At the r²SCAN level, rhombohedral SnTe shows an enthalpy of formation of -0.27 eV/atom. When SnTe (cubic, Fm-3m) is measured, the formation enthalpy is -61.1 kJ/mol.